Within a learned potential, harmonic, at constant volume, on a structure that the potential relaxed and DFT didn't, LaLuIClO6 [P21/m, No. 11] (element: I) is found to have a harmonic heat capacity at 298 K by a learned potential of 191 J/(mol K).
Within a learned potential, harmonic, at constant volume, on a structure that the potential relaxed and DFT didn't, LiZrRuSn [F-43m, No. 216] is found to have a harmonic heat capacity at 298 K by a learned potential of 90.4 J/(mol K).
Within a learned potential, harmonic, at constant volume, on a structure that the potential relaxed and DFT didn't, CaPrCu2 [Fm-3m] is found to have a harmonic heat capacity at 298 K by a learned potential of 97.2 J/(mol K).
Within a learned potential, harmonic, at constant volume, on a structure that the potential relaxed and DFT didn't, Sr2Sb2O2S3 [C2, No. 5] is found to have a harmonic heat capacity at 298 K by a learned potential of 200.7 J/(mol K).